compound	space group	system	theory	remark	result	lab value
In4AsP3	I-42m	-	HSE06 with spin-orbit coupling where it matters, averaged at 300 K, over all directions	-	avg. mh* at the HSE06 level 0.50 m_e	-
2D heterostructure ZnPS3/SnSb2Te4	-	-	r2SCAN+rVV10 with HSE06 band edges	this method failed a lab check: barrier for holes	VBO (SnSb2Te4 − ZnPS3) 1.767 eV	-
VAlNaF6	P-31c	-	r2SCAN+SOC	-	magnetic anisotropy energy density 0.062 MJ/m³; magnetocrystalline energy 0.042 meV per magnetic atom	-
orthorhombic CrYO3	-	-	r2SCAN+U	-	K0 207 GPa	bulk modulus 208 GPa (GdFeO3-type perovskite, isothermal, from high-pressure compression)
Ba6AsPo2I3	C2/m	-	r2SCAN+rVV10	-	5d-projected local density of states at the Fermi level per eV per barium atom 0.71; 4s-projected local density of states at the Fermi level per eV per arsenic atom 0.002; 4p-projected local density of states at the Fermi level per eV per arsenic atom 0.046; 6p-projected local density of states at the Fermi level per eV per polonium atom 0.039; 5p-projected local density of states at the Fermi level per eV per iodine atom 0.032	-
Au2PoS	Cm	-	HSE06	-	calculated E_gap with SO coupling 0.00 eV	-
VK5O4F2	Amm2	-	r2SCAN	-	mean Bader effective charge QB of K 0.86 e; mean Bader effective charge QB of V 2.22 e; mean Bader effective charge QB of O -1.19 e; mean Bader effective charge QB of F -0.87 e	-
ZnSrAsH	R-3m	-	HSE06	-	calculated lowest direct bandgap 2.349 eV	-
Ba2HfS4(001) (I4/mmm) grown on KPrS2(0001) (R-3m)	-	-	r2SCAN+rVV10 with HSE06 band edges	4f levels left out	VBO (Ba2HfS4 − KPrS2) -1.44 eV; CBO (Ba2HfS4 − KPrS2) -2.89 eV	-
V2Bi5O12	C2/m	spins ferromagnetic	r2SCAN	-	ΔHf -1.75 eV atom⁻¹	-
AlGa3Sb4	C222_1	indium-for-aluminum substitution (In_Al), substituted fraction x = 1/4	DD-RSH-CAM+SOC	-	calculated maximum gap around the Fermi energy 0.678 eV; calculated E_LUMO − E_HOMO 0.678 eV	-
SnMgBa	P4/nmm	-	optB88-vdW	doubtful: it includes the strain energy of another functional's geometry	ΔHf -0.65 eV atom⁻¹	-
Lu3Y13O24	C2	-	r2SCAN	-	elastic constant C44 77.1 GPa; elastic constant C55 56.5 GPa; elastic constant C66 75.3 GPa; elastic constant C15 0.2 GPa; elastic constant C25 0.0 GPa; elastic constant C35 0.3 GPa	-
In3Ag2Ba3	Cmcm	-	r2SCAN	-	mean Bader atomic volume of barium 31.2 Å3; mean Bader atomic volume of silver 29.9 Å3; mean Bader atomic volume of indium 36.1 Å3	-
InKO2	P6_3/mmc	-	LDA	-	modulus of rigidity (Hill average) 57.37 GPa; VRH-averaged elastic modulus E 146.3 GPa; single-crystal elastic constant C11 205.2 GPa; single-crystal elastic constant C12 80.94 GPa; single-crystal elastic constant C13 55.77 GPa	-
CsGeI3	R3m	-	r2SCAN and r2SCAN+rVV10	signs depend on the cell's orientation	ionic contribution to the Pockels coefficient r51 -36.4 pm/V; ionic contribution to the Pockels coefficient r22 22.6 pm/V; ionic contribution to the Pockels coefficient r13 -15.8 pm/V; ionic contribution to the Pockels coefficient r33 -19.2 pm/V	-